{"compound": "monoclinic Pd4Ca3Si2", "space_group": "C2/m", "method": "DFT (r2SCAN)", "mean net atomic charge of Ca from Bader analysis [e]": 1.41, "mean net atomic charge of Pd from Bader analysis [e]": -1.15, "mean net atomic charge of Si from Bader analysis [e]": 0.18}